- cubic yttrium scandium oxide (YSc7O7) in F-43m, No. 216, spin-orbit: if heavy: r2SCAN with the coupling to phonons Sommerfeld coefficient γ (r2SCAN, SOC-corrected where applicable) 37.51 mJ/(mol K²)
- delta′-Ti2N in I41/amd: r2SCAN with the coupling to phonons Sommerfeld coefficient γ (r2SCAN, SOC-corrected where applicable) 3.90 mJ/(mol K²)
- rhombohedral Ca-Au compound Ca3Au4 in R-3, No. 148: Eliashberg theory (on r2SCAN's linear response, with PBEsol's spin-orbit correction) Sommerfeld coefficient γ (r2SCAN, SOC-corrected where applicable) 7.94 mJ/(mol K²), anisotropic Eliashberg Tc (r2SCAN, with any spin-orbit correction) 0.0 K, electron-phonon coupling constant λ 0.33, Tc (isotropic Migdal–Eliashberg) 0.0 K, r2SCAN λ⟨ω²⟩ with spin-orbit correction where applied 34 meV², logarithmic average phonon frequency ω_log in r2SCAN, including any spin-orbit correction 6.9 meV
- orthorhombic La-Ag-Cd compound La2Ag5Cd5 in Pmmm, No. 47: r2SCAN with the coupling to phonons Sommerfeld coefficient γ (r2SCAN, SOC-corrected where applicable) 22.93 mJ/(mol K²)
- BiTe2Se6 in C2/m: Eliashberg theory (on r2SCAN's linear response, with PBEsol's spin-orbit correction) Sommerfeld coefficient γ (r2SCAN, SOC-corrected where applicable) 23.29 mJ/(mol K²), anisotropic Eliashberg Tc (r2SCAN, with any spin-orbit correction) 2.8 K, electron-phonon coupling constant λ 0.76, Tc (isotropic Migdal–Eliashberg) 2.4 K, r2SCAN London penetration depth λL in the clean limit, including any SOC correction 116 nm, intrinsic coherence length ξ0 (r²SCAN, SOC-corrected where applicable) 95 nm
- trigonal scandium beryllium carbide (ScBe2C2) in P-3m1, No. 164, spin-orbit: if heavy: r2SCAN with the coupling to phonons Sommerfeld coefficient γ (r2SCAN, SOC-corrected where applicable) 6.26 mJ/(mol K²)
- orthorhombic hafnium titanium nitride (HfTi2N) in Cmmm, No. 65: Eliashberg theory (on r2SCAN's linear response, with PBEsol's spin-orbit correction) Sommerfeld coefficient γ (r2SCAN, SOC-corrected where applicable) 4.58 mJ/(mol K²), anisotropic Eliashberg Tc (r2SCAN, with any spin-orbit correction) 0.0 K, electron-phonon coupling constant λ 0.24, Tc (isotropic Migdal–Eliashberg) 0.0 K, r2SCAN λ⟨ω²⟩ with spin-orbit correction where applied 320 meV², logarithmic average phonon frequency ω_log in r2SCAN, including any spin-orbit correction 26.4 meV
- tetragonal Y-Zr-Rh compound Y4ZrRh5 in P4/mmm, No. 123: r2SCAN with the coupling to phonons Sommerfeld coefficient γ (r2SCAN, SOC-corrected where applicable) 14.85 mJ/(mol K²)
- In3SbTe2 in Immm: Eliashberg theory (on r2SCAN's linear response, with PBEsol's spin-orbit correction) Sommerfeld coefficient γ (r2SCAN, SOC-corrected where applicable) 5.75 mJ/(mol K²), anisotropic Eliashberg Tc (r2SCAN, with any spin-orbit correction) 0.4 K, electron-phonon coupling constant λ 0.45, isotropic Eliashberg Tc (r2SCAN, SOC-corrected where applicable) 0.4 K, r2SCAN London penetration depth λL in the clean limit, including any SOC correction 42 nm, intrinsic coherence length ξ0 (r²SCAN, SOC-corrected where applicable) 2834 nm